Calculations on InAg2BO4 (No. 82) with r2SCAN meta-GGA yield a cell volume (16 atoms) of 198.9 Å³.

With BEEF-vdW, we obtain for BeMgSe2 (No. 122) a unit-cell volume (Z = 4) of 350.1 Å³.